DFT results

| crystal | space group | method | result |
|---|---|---|---|
| LiAgAl2Te4 | I-42m | r²SCAN+rVV10 | unit cell volume (Z = 2) 474.7 Å³ |
| GaHg2AgSeS3 | #8 | HSE06 hybrid DFT | cell volume V 394.4 Å³; number of atoms in the cell 16; volume per atom 24.65 Å³ |
| Al3AsSb2 | #156 | PET-OMAD-S (machine-learned potential) | unit cell volume 161.9 Å³; number of atoms in the cell 6 |
| Fe4Co3Pd | Im-3m | EAM (force field) | volume of the unit cell (16 atoms) 189.2 Å³ |
| In3AsSb2 | #156 | DFT (PBEsol) | cell volume V 194.7 Å³; number of atoms in the cell 6 |
| KScCl2F2 | P4/mmm | r2SCAN meta-GGA | conventional cell volume (6 atoms) 135.3 Å³ |
| ferberite (iron(II) tungstate) | #13 | MS2 | conventional cell volume (12 atoms) 120.5 Å³ |
| PdSr2 | #225 | DFT (PBEsol) | unit-cell volume (Z = 4) 397.2 Å³ |
| Y3Sc4GaN8 | Pmmm | DFT (PBEsol) | volume of the unit cell (16 atoms) 195.5 Å³ |
| PbLiKO3 | #11 | r2SCAN meta-GGA | volume of the conventional unit cell 180.2 Å³; number of atoms in the cell 12 |
| InZrSi2 | #123 | PET-OMAD-S (machine-learned potential) | cell volume V 71.12 Å³; number of atoms in the cell 4 |
| Zn2BaCs2Se4 | #12 | PET-OMAD-S (machine-learned potential) | cell volume V (18 atoms) 584.2 Å³; volume per atom 32.46 Å³ |
| β-cuprous chloride | - | PET-OMat-S (machine-learned potential) | cell volume (4 atoms) 78.84 Å³; volume per atom 19.71 Å³ |
| RuGe2Al6 | #189 | HSE06 hybrid DFT | unit cell volume 147.5 Å³; number of atoms in the cell 9 |
| Al2Ga3N2As3 | #160 | DFT (PBEsol) | volume of the unit cell (hexagonal axes) 529.2 Å³; number of atoms in the cell 30; volume per atom 17.64 Å³ |
| hcp tantalum metal | #194 | DFT (PBEsol) | unit-cell volume (2 atoms) 36.33 Å³; volume per atom 18.16 Å³ |